tetragonal DyCu2Pb2 (I4/mmm)
functional: PET-OMat-S (machine-learned potential)
volume of the conventional unit cell: 225.5 Å³
number of formula units Z: 2

monoclinic CdZnCl4 (P2/m)
functional: SevenNet-0+D3(BJ) (machine-learned potential)
volume of the conventional unit cell: 141.6 Å³
number of formula units Z: 1